Calculated properties

compound & space group & theory & unit cell volume (4 atoms) [Å³] \\
\hline
BaSrZn2 & P4/mmm & GGA-PBEsol & 119.6 \\